Pu (I4/mmm): theory against experiment

### Density
| source | value | notes |
|---|---|---|
| DFT-PBE | 17.43 g/cm³ | calculated |
| DFT (r2SCAN) | 16.91 g/cm³ | calculated |
| expt. | 16 g/cm³ | δ', high-temperature phase |
| expt. | 15.99 g/cm³ | δ', tetragonal, phase stable 726-750 K |

### Band gap
| source | value | notes |
|---|---|---|
| DFT (r2SCAN) | 0.00 eV | calculated |
| DFT-PBE | 0.00 eV | calculated |
| expt. | 0 eV | δ', metallic, no gap |